Y4SnTe3 (space group Cmmm, no. 65) by HSE06 => computed Eg 0.00 eV
GeSbSe (space group Pnna, no. 52) by HSE06+D3 => computed Eg 1.70 eV
K2MoOCl5 (space group I4mm) by r2SCAN+U+rVV10 => computed Eg 2.50 eV
Mg2AlGa3O8 (space group R-3m, no. 166) by v2-sregTM => computed Eg 3.76 eV
C9H5AsS2 (space group P21/c, no. 14) by HSE06 => computed Eg 2.26 eV
Dy6SeO12 (space group R-3, no. 148) by HSE06 (remark: 4f levels left out) => computed Eg 3.75 eV
In2AlBP4 (space group Amm2, no. 38) by HSE06 => computed Eg 1.01 eV
Sc2SnAs (space group R-3m, no. 166) by HISS => computed Eg 0.00 eV
CdAt2 (space group P-3m1, no. 164) by HSE06+D3 => computed Eg 2.20 eV
C16H14N2O10 (space group P-1, no. 2) by HSE06 => computed Eg 3.31 eV
Y3ScC2Se2 (space group P3m1, no. 156) by HSE06 => computed Eg 0.42 eV
Ti2MnIr2CuGa2 (space group P-4m2, no. 115) by MGGAC => computed Eg 0.00 eV
V4Cr2Ga3N3 (space group C2/c) by HSE06 => computed Eg 0.00 eV
RbCl2 (space group I4/mmm, no. 139), lattice parameters set to CsCl2 values by RS-DDH+SOC => computed Eg 5.30 eV
Ag2Se3 (space group Immm, no. 71) by TM => computed Eg 0.00 eV
MoWO4Cl4 (space group Pm) by HSE06 => computed Eg 3.24 eV